Calculated properties

With r²SCAN, we obtain for Mg4MnSe4Te [I-4] a computed bandgap energy of 2.6 eV.
Calculations on Li2CaAg2Bi2 [R-3m] with HSE06 yield a computed bandgap energy of 0.0 eV.
Calculations on AgBiVO5 [P-1] with r²SCAN yield a computed bandgap energy of 0.7 eV.
With HSE06, we obtain for AgCuSn [Pmc21] a computed bandgap energy of 0.0 eV.
Calculations on Mg2SeS [P-4m2] with r²SCAN yield a computed bandgap energy of 3.5 eV.
Calculations on CaTi4(PO4)6 [R-3] with HSE06 yield a computed bandgap energy of 4.6 eV.
Calculations on K2Na3B3 [I4/mmm] (no spin) with r²SCAN yield a computed bandgap energy of 0.0 eV.
Calculations on FeAsP [P2/m] (with the lattice vectors of RuAsP) with B1WC yield a computed bandgap energy of 1.3 eV.
Calculations on SrAgIO6 [P312] with r²SCAN yield a computed bandgap energy of 0.7 eV.
With HSEsol, we obtain for GeTiO3 [P4mm] a computed bandgap energy of 2.8 eV.
Experiment gives GeS2 (phase not stated) a band gap of 3.4 eV. Calculations on germanium disulphide [P42/nmc] with GW (G₀W₀@r²SCAN) yield a computed bandgap energy of 2.7 eV.
Calculations on BaUI6 [Cc] with r²SCAN+rVV10 yield a computed bandgap energy of 0.9 eV.